DFT results

PBE+D3(BJ) gives brucite-type CdH₂O₂ (-2.4% biaxial strain parallel to (0001)) (remark: doubtful) a shortest bond length from H to its first coordination sphere of 0.983 Å and a maximum first-shell H–neighbour separation r_max of 0.983 Å.